* BaCd2V2O8 (R-3): PBE+U cell volume V (hexagonal axes, 39 atoms) 573.7 Å³, volume per atom 14.71 Å³
* CeAg2In Heusler compound: DFT (r2SCAN) cell volume V 362.7 Å³, number of atoms in the cell 16, volume per atom 22.67 Å³
* In3 Ir1 Pd1 Zr3 (P-6): DFT (PBEsol) cell volume V (8 atoms) 159.3 Å³
* Mg1 Pt2 Ra1 (I4/mcm): DFT (r2SCAN) cell volume V 396.6 Å³, number of formula units Z 4, volume per atom 24.79 Å³
* MnFe3Sn2F12 (C2): DFT (PBEsol) cell volume V 513.3 Å³, number of formula units Z 2, volume per atom 14.26 Å³
* TaNi3 (R-3m): DFT (r2SCAN) cell volume V (hexagonal axes, 36 atoms) 432.8 Å³
* fcc Ir (Fm-3m): DFT (r2SCAN) cell volume V (4 atoms) 57.16 Å³, volume per atom 14.29 Å³
* Ca4O3 (P-43m): DFT (PBEsol) cell volume V (Z = 1) 145.9 Å³